Task: estimate the SevenNet-0+D3(BJ) (machine-learned potential) result for PbMn₂Br₆ (C2/m).
Answer: volume of the conventional unit cell 533.1 Å³ and number of formula units Z 2

Q: What does r²SCAN+rVV10 give for InAlNbSe₅ (P1)?
A: The volume of the unit cell is 808.0 Å³ and the number of formula units Z is 4.

Task: estimate the PET-OMat-S (machine-learned potential) result for Pb5Se4Te (R-3m).
Answer: conventional cell volume (hexagonal axes) 932.4 Å³ and number of atoms in the cell 30

Q: What does DFT-PBEsol give for tetragonal BaTiO3 (P4mm)?
A: The unit cell volume is 63.28 Å³ and the number of formula units Z is 1.

Task: estimate the DFT-r2SCAN result for germanium (Ge) (Cmcm).
Answer: unit-cell volume (24 atoms) 591.1 Å³ and volume per atom 24.63 Å³

Task: estimate the DFT-r2SCAN result for Mo₂CuRh (P4/mmm).
Answer: cell volume (4 atoms) 56.17 Å³

Q: What does HSE06+D3(BJ) give for Lu₂SeO₅ (Aem2)?
A: The cell volume (Z = 8) is 862.6 Å³.

Task: estimate the DFT-PBEsol result for CsCoC₄O₄ (I4̄).
Answer: cell volume V 375.1 Å³ and number of formula units Z 2

Q: What does DFT-PBEsol give for manganese disilicide (MnSi₂) (I4/mmm)?
A: The cell volume V (Z = 2) is 69.05 Å³.

Task: estimate the r²SCAN+SOC result for CuInSTe (I2₁2₁2₁).
Answer: cell volume 408.5 Å³ and number of formula units Z 4

Q: What does DFT-r2SCAN give for strontium nickelate (SrNiO₃) (P6₃mc)?
A: The unit cell volume (Z = 2) is 119.7 Å³.

Q: What does DFT-r2SCAN give for LiYTl (P6̄2m)?
A: The unit cell volume is 216.1 Å³, the number of formula units Z is 3 and the volume per atom is 24.01 Å³.

Q: What does DFT-r2SCAN give for LuMgPd2 (R-3m)?
A: The unit cell volume (hexagonal axes) is 434.2 Å³ and the number of formula units Z is 6.

Task: estimate the rev-vdW-DF2 result for NbPF (P6̄m2).
Answer: unit cell volume (Z = 2) 94.65 Å³

Task: estimate the DFT-r2SCAN result for NaMnGe₂O₆ (C2/c).
Answer: volume of the unit cell (40 atoms) 464.0 Å³

Q: What does PET-OMat-S (machine-learned potential) give for HfZrSe₄ (I4̄m2)?
A: The cell volume is 325.5 Å³ and the number of formula units Z is 2.

Task: estimate the WC result for Pd₂AgCu₃ (P4/mmm).
Answer: unit cell volume (Z = 1) 80.41 Å³ and volume per atom 13.40 Å³

Task: estimate the PET-OMat-S (machine-learned potential) result for HfPtSi₂ (Pmn2₁).
Answer: conventional cell volume 125.4 Å³ and number of atoms in the cell 8

Q: What does DFT-PBEsol give for Li₂HSCl (Imma)?
A: The unit-cell volume (20 atoms) is 370.9 Å³ and the volume per atom is 18.54 Å³.

Q: What does r²SCAN+rVV10 give for antimony (Sb) (P6₃mc)?
A: The unit cell volume is 134.0 Å³ and the number of atoms in the cell is 4.

Q: What does r²SCAN+rVV10 give for hexachlorobenzene (C₆Cl₆)?
A: The volume of the unit cell (24 atoms) is 429.1 Å³.

Task: estimate the MS-B86bl result for Cs₃RbC₄O₄ (Amm2).
Answer: cell volume 547.7 Å³ and number of formula units Z 2

Task: estimate the DFT-r2SCAN result for Y₂PtS (Cmcm).
Answer: cell volume 351.8 Å³ and number of formula units Z 4

Task: estimate the DFT (LDA) result for HgInAsS (R3m).
Answer: unit cell volume (hexagonal axes, 12 atoms) 312.8 Å³

Q: What does DFT-r2SCAN give for BaBi2Nb2O9 (Cmc21)?
A: The unit cell volume (Z = 4) is 804.7 Å³.

Q: What does DFT-r2SCAN give for SrNi2Ga5 (Immm)?
A: The volume of the unit cell is 274.6 Å³ and the number of formula units Z is 2.

Q: What does r²SCAN+rVV10 give for K₂Ca₃Br₈ (C2/m)?
A: The unit-cell volume (Z = 2) is 928.5 Å³ and the volume per atom is 35.71 Å³.

Q: What does rigid-ion Morse (force field) give for zinc silicate (Zn₂SiO₄) (Fd3̄m)?
A: The volume of the unit cell is 525.2 Å³, the number of atoms in the cell is 56 and the volume per atom is 9.379 Å³.

Q: What does DFT-HSE06 give for CdHg3Mg4S2Se6 (Cm)?
A: The cell volume V is 862.1 Å³ and the number of atoms in the cell is 32.

Task: estimate the DFT-r2SCAN result for AcN (Fm-3m).
Answer: cell volume V 169.6 Å³ and number of formula units Z 4

Q: What does r²SCANh give for D019 lanthanum trialuminide?
A: The cell volume V (8 atoms) is 178.8 Å³.

Q: What does SevenNet-l3i5 (machine-learned potential) give for Fe₃InC (Pm3̄m)?
A: The volume of the unit cell (5 atoms) is 57.68 Å³.